Calculated properties

3R-copper scandium oxide, temperature: 300, mass of: Cu, mass: 16.0 / Boltzmann equation in r2SCAN+U, with Cu's mass set to 16 / share of the lattice thermal conductivity that is tunnelling between modes at 300 K by the Boltzmann equation in r2SCAN+U, with one element's mass changed: 0.51 % / share of the heat-carrying phonons' scattering that is by four-phonon collisions at 300 K by the Boltzmann equation in r2SCAN+U, with one element's mass changed: 16.5 % / free path beyond which half of the heat is carried at 300 K by the Boltzmann equation in r2SCAN+U, with one element's mass changed: 152.9 nm / lattice thermal conductivity along a at 300 K by the Boltzmann equation in r2SCAN+U, with one element's mass changed: 27.52 W/(m K) / lattice thermal conductivity along b at 300 K by the Boltzmann equation in r2SCAN+U, with one element's mass changed: 27.52 W/(m K) / lattice thermal conductivity along c at 300 K by the Boltzmann equation in r2SCAN+U, with one element's mass changed: 41.24 W/(m K)